r²SCAN+rVV10 predicts that β-NaN₃(011̄2) grown on orthorhombic Ba₂ZnSb₂(011), fit 2 has an interface separation energy of 0.343 J/m², a shortest interatomic distance across the interface of 2.82 Å and an interface dipole potential of -0.556 eV.
r2SCAN gives TaZr₅ [Cm] an average Bader volume of Zr of 21.1 Å3 and an average Bader volume of Ta of 28.3 Å3.
PBEsol predicts that Ni₂PtPdGe₂ [P4mm] has a mean atomic volume of 13.3 Å^3/atom.
r²SCAN with HSE06 band edges gives the point defect F_S in NbCu₃Se₂S₂ [Cmm2] a 0–0 transition energy for hole capture starting from charge state 0 of 1.49 eV, a Franck–Condon shift for hole capture at charge 0 of 0.34 eV, a ⟨ħω⟩ (h⁺ capture, initial q = 0) of 24 meV, a lower bound on the Huang–Rhys factor S for hole capture in charge state 0 of 14.1, a classical energy barrier for hole capture by multiphonon emission at charge 0 of 0.97 eV and a peak emission energy Eem for hole capture at charge 0 (if radiative) of 1.15 eV.